Simulation summary

Formula & Symmetry & Method & Unit cell volume [Å³] & Number of formula units Z \\
\hline
PbPr2Se4 & I-42d & r2SCAN+rVV10 & 740.9 & 4 \\
Ir10CoAu & C2/m & PBEsol & 336.7 & 2 \\